Crystal	Space group	Functional	Result
Sc2IrPd	P4/mmm	r²SCAN	zz component of the Sc electric-field-gradient tensor in its principal axis system -0.68 ×10²¹ V/m²; η of the EFG at Sc 0.00; magnitude of the Sc quadrupole coupling constant 3.59 MHz; highest Sc NQR frequency 0.770 MHz; η of the EFG at Pd 0.00
LaMnGe3	P63/mmc	r²SCAN	zz component of the La electric-field-gradient tensor in its principal axis system 1.70 ×10²¹ V/m²; η of the EFG at La 0.00; magnitude of the La quadrupole coupling constant 8.48 MHz; highest La NQR frequency 1.82 MHz; zz component of the Mn electric-field-gradient tensor in its principal axis system -1.46 ×10²¹ V/m²; η of the EFG at Mn 0.00
monoclinic TlCuZn2Br6	C2/c, No. 15	r²SCAN+rVV10	zz component of the Tl electric-field-gradient tensor in its principal axis system 7.83 ×10²¹ V/m²; η of the EFG at Tl 0.30; zz component of the Cu electric-field-gradient tensor in its principal axis system -5.89 ×10²¹ V/m²; η of the EFG at Cu 0.47; magnitude of the Cu quadrupole coupling constant 31.3 MHz; highest Cu NQR frequency 16.2 MHz
Ti6Ir5Pd	C2/m	r²SCAN	zz component of the Pd electric-field-gradient tensor in its principal axis system 7.04 ×10²¹ V/m²; η of the EFG at Pd 0.61; magnitude of the Pd quadrupole coupling constant 112 MHz; highest Pd NQR frequency 31.7 MHz
hexagonal GdIr3B2	P6/mmm, No. 191	r²SCAN	zz component of the Gd electric-field-gradient tensor in its principal axis system 21.8 ×10²¹ V/m²; η of the EFG at Gd 0.00; magnitude of the Gd quadrupole coupling constant 669 MHz; highest Gd NQR frequency 335 MHz; η of the EFG at B 0.00
monoclinic BaCu2RhF8	C2/m, No. 12	r²SCAN+U	zz component of the Ba electric-field-gradient tensor in its principal axis system -12.4 ×10²¹ V/m²; η of the EFG at Ba 0.01; magnitude of the Ba quadrupole coupling constant 70.7 MHz; highest Ba NQR frequency 35.3 MHz; zz component of the Cu electric-field-gradient tensor in its principal axis system 6.63 ×10²¹ V/m²; η of the EFG at Cu 0.00
orthorhombic Rb2CuI2Cl2	Cmce, No. 64	r²SCAN+U+rVV10	zz component of the Rb electric-field-gradient tensor in its principal axis system 1.31 ×10²¹ V/m²; η of the EFG at Rb 0.01; magnitude of the Rb quadrupole coupling constant 4.23 MHz; highest Rb NQR frequency 2.12 MHz; zz component of the Cu electric-field-gradient tensor in its principal axis system -7.95 ×10²¹ V/m²; η of the EFG at Cu 0.26
trigonal Zn2PbAs2	P-3m1, No. 164	r²SCAN	zz component of the Zn electric-field-gradient tensor in its principal axis system 1.76 ×10²¹ V/m²; η of the EFG at Zn 0.00; magnitude of the Zn quadrupole coupling constant 5.18 MHz; highest Zn NQR frequency 1.55 MHz; zz component of the Pb electric-field-gradient tensor in its principal axis system 3.94 ×10²¹ V/m²; η of the EFG at Pb 0.00